Simulation summary

Task: estimate the vdW-DF-cx result for fcc Ni.
Answer: unit cell volume 41.88 Å³ and number of atoms in the cell 4

Q: What does DFT (r2SCAN) give for BaSi2 (space group P4332)?
A: The unit cell volume (12 atoms) is 305.6 Å³ and the volume per atom is 25.47 Å³.

Q: What does DFT-PBEsol give for Cd3HgSe4 (space group Amm2)?
A: The volume of the unit cell is 455.0 Å³ and the number of formula units Z is 2.

Q: What does r2SCAN+rVV10 give for fluorite-type ScH2 (space group Fm-3m)?
A: The volume of the conventional unit cell (12 atoms) is 107.4 Å³.